Computed values

monoclinic Ga<sub>5</sub>AsSb<sub>4</sub> (Cm, #8) was studied in PBEsol, where its unit-cell volume equals 545.8 Å³ and its number of formula units Z equals 2. Within PBEsol, trigonal NaPbLaBr<sub>6</sub> (P3, #143) is found to have a volume of the conventional unit cell (Z = 1) of 252.1 Å³. La6CO5 (C2/m) was studied in MACE-MPA-0 (machine-learned potential), where its unit cell volume equals 415.3 Å³ and its number of formula units Z equals 2. Within Stillinger-Weber (force field), monoclinic Hg<sub>2</sub>STe (Cm, #8) is found to have a unit-cell volume (16 atoms) of 464.4 Å³ and a volume per atom of 29.03 Å³. ThTe2I2 (C2/m) was studied in rVV10, where its conventional cell volume equals 806.4 Å³ and its number of formula units Z equals 4. Within HSE06, Ti4GeN2O (Amm2) is found to have a cell volume V (Z = 2) of 178.0 Å³ and a volume per atom of 11.12 Å³. Within r²SCAN+rVV10, bandylite (CuH<sub>4</sub>BO<sub>4</sub>Cl) is found to have a unit cell volume of 207.9 Å³, a number of formula units Z of 2 and a volume per atom of 9.450 Å³. Ga2AlInO6 (Cm, no. 8) was studied in r²SCAN, where its conventional cell volume equals 220.8 Å³ and its number of formula units Z equals 2. Ti2PSn (P63/mmc) was studied in LDA, where its unit cell volume equals 136.3 Å³, its number of atoms in the cell equals 8 and its volume per atom equals 17.04 Å³. Within r²SCAN+rVV10, Pd3P2Se6S2 (P-3m1) is found to have a unit cell volume of 325.4 Å³ and a number of formula units Z of 1. orthorhombic Cd<sub>3</sub>Se<sub>2</sub>S (Cmc2<sub>1</sub>, #36) was studied in Stillinger-Weber (force field), where its unit cell volume equals 640.5 Å³ and its number of formula units Z equals 4. rhombohedral Ta<sub>2</sub>Cu<sub>2</sub>C (R-3m, #166) was studied in SevenNet-l3i5 (machine-learned potential), where its volume of the conventional unit cell (hexagonal axes) equals 209.1 Å³ and its number of formula units Z equals 3. orthorhombic TaPt<sub>2</sub> (Cmcm, #63) was studied in PET-MAD-S 1.6 (machine-learned potential), where its cell volume equals 193.2 Å³ and its number of atoms in the cell equals 12. CaPbHf2O6 (Imm2) was studied in LDA, where its unit-cell volume (20 atoms) equals 257.6 Å³. Within r²SCAN, φ-AgIn<sub>2</sub> is found to have a unit-cell volume of 268.9 Å³ and a number of atoms in the cell of 12. trigonal Ba<sub>2</sub>N (P-3m1, #164) was studied in r²SCAN+rVV10, where its volume of the unit cell (Z = 3) equals 304.2 Å³ and its volume per atom equals 33.80 Å³. rhombohedral CaVO<sub>2</sub> (R-3m, #166) was studied in r²SCAN+U, where its unit cell volume (hexagonal axes) equals 139.3 Å³ and its number of formula units Z equals 3. Within r²SCAN, orthorhombic In<sub>2</sub>Al<sub>2</sub>N<sub>3</sub>P (Pmm2, #25) is found to have a unit cell volume of 119.3 Å³, a number of formula units Z of 1 and a volume per atom of 14.91 Å³. orthorhombic CaTi<sub>4</sub>N<sub>6</sub> (Cmcm, #63) was studied in r²SCANh, where its volume of the conventional unit cell (44 atoms) equals 463.3 Å³ and its volume per atom equals 10.53 Å³. Within r²SCAN, half-Heusler TiNiSb is found to have a cell volume (12 atoms) of 206.5 Å³ and a volume per atom of 17.21 Å³. Within PBE, tetragonal ScTiCu<sub>4</sub> (P4/nmm, #129) is found to have a cell volume (12 atoms) of 174.4 Å³ and a volume per atom of 14.53 Å³. Within r²SCAN, rhombohedral RaSiCl<sub>6</sub> (R-3m, #166) is found to have a volume of the conventional unit cell (hexagonal axes) of 617.8 Å³ and a number of atoms in the cell of 24. rhombohedral NaLaTi<sub>2</sub>O<sub>6</sub> (R32, #155) was studied in r²SCAN+rVV10, where its volume of the conventional unit cell (hexagonal axes, Z = 3) equals 342.9 Å³. trigonal ZnTaF<sub>6</sub> (P312, #149) was studied in r²SCAN, where its conventional cell volume equals 102.0 Å³, its number of atoms in the cell equals 8 and its volume per atom equals 12.75 Å³.